Simulation summary

Formula & Symmetry & Case & Functional & Remark & Result \\
\hline
amorphous Al$_{0.8}$Ge$_{0.2}$O$_{1.6}$/GaN stack & - & - & dielectric-dependent PBE0 & a learned potential made the glass & computed E$_g$ of the dielectric 6.80 eV \\
GaInTe$_3$ & Cmc2$_1$ & - & LDA & without LO-TO splitting & top zone-centre optical mode 231 1/cm \\
MgYAlSn2 & P3m1 & - & r2SCAN+SOC & - & E$_{form}$ -0.41 eV per atom \\
S$_2$Si & P2$_1$/c & sulfur vacancy, site 4e at 0.25 0.14 0.49, in the growth that favours it most & r2SCAN+rVV10 with HSE06 band edges & - & defect formation energy of the +2 charge state for E$_F$ at the valence band edge -0.33 eV; defect formation energy of the 0 charge state for E$_F$ at the valence band edge 1.24 eV; defect formation energy of the -1 charge state for E$_F$ at the valence band edge 4.80 eV; defect formation energy of the -2 charge state for E$_F$ at the valence band edge 8.94 eV \\
Li6ZnF8 & Fm-3m & - & r2SCAN & - & energy above the ground-state hull 40 meV atom⁻¹; atomization energy per atom 4.21 eV per atom; density 3.17 g cm⁻³ \\
Ti3Ni3Ge2Si & P-62m & - & r2SCAN & - & elastic tensor component C$_{11}$ 282 GPa; elastic tensor component C$_{12}$ 118 GPa; elastic tensor component C$_{13}$ 130 GPa; elastic tensor component C$_{33}$ 276 GPa; elastic tensor component C$_{44}$ 122 GPa \\
C$_3$Mg$_2$ & C2/m & +3% biaxial strain in the (100) plane & PBEsol & - & V/N 11.1 A^3/atom \\
CrO$_6$PaRu & P$\bar{3}$1c & - & r2SCAN+U shifted to the HSE06 gap & - & computed absorption onset relative to the band gap 0.06 eV; energy at which direct absorption first reaches 10 per micrometre 1.79 eV; α$_{dir}$(589 nm) 34 per μm; maximum theoretical PV efficiency for a 0.5-micrometer-thick absorber (direct absorption only) 24.6 % \\
MgAl2Se4 & R-3m & Al on Mg's site, in the growth that favours it most & r2SCAN+rVV10 with HSE06 band edges & further charges may be stable & formation energy ΔE$_f$ with the Fermi level at the center of the bandgap -0.41 eV \\
C$_{10}$H$_4$O$_2$S$_2$ & P2$_1$/c & - & r2SCAN+rVV10 & - & bulk modulus B 16 GPa \\
H$_2$SeSr$_2$ & I4/mmm & +6.75% shear strain between [110] and [001] & PBEsol & - & lowest q = 0 optical phonon frequency ν$_{opt}$ (minus sign if imaginary) 81.73 1/cm; relative permittivity ε$_r$ (electronic contribution, averaged over directions) 5.239; zero-frequency electronic refractive index (directional average) 2.289 \\
AsTa & I4$_1$md & tantalum-site antimony, 1 in 18 & PBEsol & - & ΔE$_{sub}$ 4.12 eV \\